First-principles data

Formula  Symmetry  System  Theory  Remark  Specific surface energy [J m⁻²]
RhAlSi₆  #148  (3-2-12) surface  DFT-r2SCAN  -  1.35
elpasolite Rb₂KFeF₆  -  (111) surface, terminated by a half-occupied layer of K over Rb  r2SCAN+U  -  0.38
ordered In₀.₂₅Ga₀.₇₅Sb  #215  (100) surface, terminated by a half-occupied layer of Ga over 2 Sb  r2SCAN+rVV10  -  0.77
Na₂AuBi  #63  (100) surface, terminated by Na over AuBi  r2SCAN+rVV10  -  0.38
palmierite-type Ba₃Nb₂O₈  #166  (01-15) surface  DFT-r2SCAN  -  0.63
Ba₂P₇Br  #11  (001) surface, terminated by P over P and Ba  r2SCAN+rVV10  -  0.38
LaIrRhSb2  P4/nmm  (100) surface, 6.8 Å film  DFT-r2SCAN  -  1.04
Fe3Ni  R-3m  (24-61) surface  DFT-r2SCAN  -  2.58
Nb₃Si  #82  (001) surface  DFT-r2SCAN  -  2.45
Ti₃Mo₄C₇  #156  (01-16) surface  DFT-r2SCAN  -  2.77
La₃InPo₆  #36  (131) surface  DFT-r2SCAN  -  0.39
Ga4SiO8  C2/m  (20-1) surface  DFT-r2SCAN  -  0.97
VMn₄B₃  #140  (111) surface  DFT-r2SCAN  -  2.77
BaLaCuO₂(BO₃)  #100  (001) surface  DFT-r2SCAN  may be polar  0.92
YScS₃  #161  (0001) surface  DFT-r2SCAN  -  0.56
BaPd₃Tl₂  #183  (30-31) surface  DFT-r2SCAN  -  0.86
Fe3Sc2GaO9  P-3c1  (10-10) surface  r2SCAN+U  -  1.18
TaAu₄  #139  (110) surface, 6.2 Å film  DFT-PBEsol  -  1.59
Tb₂Ir₂In  #15  (101) surface  DFT-r2SCAN  -  1.16
RbLuS2  R-3m  (10-14) surface, ending in S over RbLu  r2SCAN+rVV10  -  0.52
MnRhGe  #46  (110) surface, terminated by a half-occupied layer of Rh over Mn  DFT-r2SCAN  -  1.56
YScO₂(O₂)  #8  (201) surface  DFT-r2SCAN  -  1.04
MgSnN2  I-42d  (110) surface, 5.1 Å film  TPSS  doubtful: it includes the strain energy of another functional's geometry  1.70
ordered Mg₀.₂₅Zn₀.₇₅  #166  (10-11) surface, terminated by a half-occupied layer of Mg over Zn  DFT-r2SCAN  -  0.91